With HSE06, we obtain for ScAgSe<sub>2</sub> in P2<sub>1</sub>2<sub>1</sub>2<sub>1</sub> a unit cell volume of 358.9 Å³ and a number of formula units Z of 4.
Calculations on ordered Sc<sub>0.5</sub>Ga<sub>0.5</sub>N in C2/m with PET-MAD-S 1.6 (machine-learned potential) yield a unit cell volume of 250.5 Å³ and a number of atoms in the cell of 24.
Calculations on UAu<sub>2</sub>Al<sub>2</sub> in P-3m1 with r2SCAN yield a unit cell volume (Z = 1) of 109.9 Å³.
Calculations on Ga<sub>4</sub>PNSb<sub>2</sub> in Pmm2 with r2SCAN yield a unit cell volume of 172.5 Å³ and a number of formula units Z of 1.
Calculations on cadmoselite (cadmium selenide) with OFR2 yield a unit cell volume (Z = 2) of 113.0 Å³.
Calculations on AgCuAl<sub>2</sub> in P-3m1 with PBEsol yield a unit cell volume (4 atoms) of 66.41 Å³.
Calculations on Cs2SbOF5 in I4mm with SevenNet-l3i5 (machine-learned potential) yield a unit cell volume (18 atoms) of 418.5 Å³.
With r2SCAN, we obtain for TiNbNi in Fmmm a unit cell volume (24 atoms) of 361.4 Å³.
With SevenNet-0 (machine-learned potential), we obtain for LuBa<sub>2</sub>Cu<sub>3</sub>O<sub>6</sub> in P4/mmm a unit cell volume of 180.5 Å³ and a number of formula units Z of 1.
Calculations on CeThC2 in R-3m with r2SCAN yield a unit cell volume (hexagonal axes, Z = 3) of 220.9 Å³.
With HSE06, we obtain for Rb2PtI4 in P4/mmm a unit cell volume (7 atoms) of 333.2 Å³.
With HSE06, we obtain for NiCu in C2/m a unit cell volume of 44.32 Å³ and a number of formula units Z of 2.
With r2SCAN, we obtain for Pb<sub>3</sub>ZrTiRuO<sub>9</sub> in Amm2 a unit cell volume of 395.1 Å³ and a number of atoms in the cell of 30.
Calculations on Sc<sub>5</sub>Si<sub>4</sub> in Cmce with r2SCAN yield a unit cell volume (36 atoms) of 696.2 Å³.
Calculations on InAsS<sub>4</sub> in I-4 with r2SCAN yield a unit cell volume (12 atoms) of 317.2 Å³.
With LDA, we obtain for AgCu<sub>6</sub> in R-3m a unit cell volume (hexagonal axes) of 245.9 Å³ and a number of formula units Z of 3.